Computed values

Crystal  Symmetry  Theory  Result
MgCd₄O₅  No. 160  SevenNet-l3i5+D3(BJ) (machine-learned potential)  volume of the conventional unit cell (hexagonal axes) 473.9 Å³; number of formula units Z 3; volume per atom 15.80 Å³
Tb₂Te₃ (terbium sesquitelluride)  No. 70  DFT-r2SCAN  volume of the conventional unit cell 2848 Å³; number of formula units Z 16